Calculated properties

| Crystal | Symmetry | System | Theory | Result |
|---|---|---|---|---|
| Li3Zn2SbO6 | C2/m, monoclinic | - | r2SCAN shifted to the HSE06 gap | static index of refraction (electronic only) 1.85; electronic dielectric constant 3.41; refractive index n (λ = 589 nm) 1.87; static electronic birefringence 0.045; optical birefringence at 589 nm 0.048; Abbe number 48 |
| C28H16Cu2FeN12 | P-1, triclinic | Si-for-N substitution, lattice site 2i, frac. coords [0.12, 0.09, 0.86] | r2SCAN+rVV10 with HSE06 band edges | zero-phonon transition energy for hole capture by the q = -1 defect 1.43 eV; lattice relaxation energy for hole capture by the -1 charge state 0.16 eV; avg. phonon energy (h⁺ capture at q = -1) 68 meV; lower limit of the Huang-Rhys parameter for hole capture at q = -1 2.3; classical barrier ΔE_b for non-radiative hole capture in the -1 charge state 2.60 eV; peak photon energy emitted if hole capture by the -1 charge state is radiative 1.28 eV |